Crystal	Symmetry	Case	Theory	Remark	Result	observed
Ge1 In2 Ir2 Rh1 Y3	Amm2, orthorhombic	-	DFT-r2SCAN	-	energy of formation -0.86 eV per atom	-
zinc indium sulfide	R3m, rhombohedral	-	r2SCAN+rVV10	-	shear modulus 20.6 GPa; Young's modulus 54.7 GPa; Poisson ratio 0.33; density 4.42 g/cm³; hydrostatic bulk modulus 49.5 GPa; universal anisotropy index 1.4	ZnIn2S4 ((III)a layered polytype, R3m): density = 4.42 g/cm³
Cr1 Ir1 Mn1 Si1	F-43m, cubic	-	DFT-r2SCAN	-	log moment slope with log volume 1.43; hydrostatic bulk modulus 200 GPa	-
scandium tantalate	C2/m, monoclinic	-	DFT-PBEsol	-	lowest optical phonon at the zone centre (negative if imaginary) 69.52 cm⁻¹; mean electronic relative permittivity 4.399; long-wavelength refractive index (mean over directions) 2.097	-
Hf1 Nb1 O4	Cmmm, orthorhombic	-	DFT-r2SCAN	-	nearest neighbours (Nb–O) 2.05 Å; nearest neighbours (Hf–O) 2.08 Å	-
Ga1 Ru2 Sc1	Fm-3m, cubic	-	DFT-r2SCAN	-	reflectance (450 nm) 29 %; reflectance (550 nm) 36 %; reflectance (633 nm) 35 %; reflectance (650 nm) 46 %	-
Ir2 Ta1 V1	P4/mmm, tetragonal	superlattice with a 1 + 1 repeat	DFT-r2SCAN	-	energy of formation -0.62 eV per atom	-
magnesium pyroborate	P-1, triclinic	Li-on-Mg substitution (LiMg), 2i site at (0.27, 0.63, 0.9)	r2SCAN with HSE06 band edges	further charges may be stable	transition level above valence band (0/-1) 1.90 eV; transition level below conduction band (0/-1) 5.28 eV	-